Calculated properties

pyrite-type NiP2 by LDA → unit cell volume 154.0 Å³, number of atoms in the cell 12
LuZnSn2 [No. 129] by r²SCAN+SOC → unit cell volume (Z = 2) 177.6 Å³
KTiSe2 [No. 160] by PBEsol → unit cell volume (hexagonal axes, Z = 3) 277.4 Å³
WS2 [No. 14] by PBEsol → unit cell volume (Z = 4) 201.2 Å³